Computed values

Y4Pt4Ga (space group C2/m) | MS-PBEl | average volume per atom 21.6 Å³/atom
orthorhombic Fe3Pt (space group No. 47) | r²SCAN | n(Fe 3d) per atom summed over filled states 6.7 | iron 3d band centre (filled states only, Fermi level at zero) -3.03 eV | n(Pt 5d) per atom summed over filled states 9.0 | platinum 5d band centre (filled states only, Fermi level at zero) -4.12 eV
K2NiF4-type calcium orthogermanate (space group No. 139), hydrogen interstitial (H_{i}) | DD-RSH-CAM | (-/+) defect level above the top of the valence band 4.64 eV | (-/+) defect level below the bottom of the conduction band 2.01 eV
cubic LuAG (space group No. 230), aluminum self-interstitial (Al_{i}) | r2SCAN with HSE06 band edges (remark: further charges may be stable) | (2+/3+) defect level above the top of the valence band 4.94 eV | (2+/3+) defect level below the bottom of the conduction band 1.70 eV | (+/2+) defect level above the top of the valence band 5.38 eV | (+/2+) defect level below the bottom of the conduction band 1.26 eV
ZrNCl/In2Se3-oct heterobilayer | r2SCAN+rVV10 with HSE06 band edges (remark: this method failed a lab check: barrier for holes) | valence band step from ZrNCl to In2Se3-oct 0.503 eV
trigonal CaAlSiH (space group No. 156) | r²SCAN | mean Bader basin volume V_Bader of Ca 14.2 Å³ | mean Bader basin volume V_Bader of Al 7.6 Å³ | mean Bader basin volume V_Bader of Si 37.7 Å³ | mean Bader basin volume V_Bader of H 10.3 Å³
mixed-valence perovskite CsAuBr3, geometry: r2SCAN-rVV10 | HISS | calculated bandgap energy 0.92 eV; vs experimental value: optical gap = 1.6 eV (distorted perovskite, optical reflectivity)
monoclinic LaMg9Ag3 (space group No. 12) | r²SCAN | average volume per atom 21.8 Å³/atom
tetragonal Ba2CoSi2O7 (space group No. 113) | r2SCAN+U | shear modulus G 40.3 GPa | elastic modulus 106 GPa | negative ratio of transverse to axial strain 0.31 | density 4.53 g/cm3 | bulk modulus B 92.5 GPa | universal anisotropy index A^U 0.06
monoclinic NiMnP2O7 (space group No. 5) | r2SCAN+U shifted to the HSE06 gap | E_onset (direct absorption, α = 1/μm) 4.80 eV | calculated absorption threshold measured from the band-gap energy 0.02 eV | E_onset (direct absorption, α = 10/μm) 6.58 eV | α_dir(589 nm) 0.00 per μm | η_max of an ideal 0.5 μm thick solar cell (direct transitions only) 0.0 %
tetragonal Ti4ZnGa5 (space group No. 83) | r²SCAN | interband ε2 averaged over 800–2500 nm 32
monoclinic Tl3Pb2NbS6 (space group No. 12) | r2SCAN + spin-orbit coupling | r2SCAN+SOC band gap 0.73 eV
Ni2SiO4 (space group Pnma), (110) surface, ending in half a plane of Ni over 2 O, SiO, O, Ni, half a plane of Ni and Ni, from the bulk band edges | HSE | surface EA 0.05 eV
monoclinic Ti3O3N2 (space group No. 8), vacancy on the nitrogen sublattice (V_{N}), crystallographic site 2a located at 0.82, 0, 0.06 | HSE | (2+/3+) defect level above the top of the valence band 2.86 eV | (2+/3+) defect level below the bottom of the conduction band 0.12 eV
orthorhombic Mo2RuNi (space group No. 25) | revTPSS | ΔEf 0.04 eV atom⁻¹
trigonal CoTiTeO6 (space group No. 163), at 600 kelvin | r2SCAN+U | lattice thermal conductivity 3.3 W/(m K) | isotope-pure lattice thermal conductivity (LTC) 3.3 W/(m K) | lattice thermal conductivity of a polycrystal with 100 nm grains 2.7 W/(m K) | phonon thermal diffusivity 0.97 mm²/s | constant-volume heat capacity 3.40 MJ/(m³ K) | heat-capacity-weighted anharmonic linewidth (% of frequency) 4.3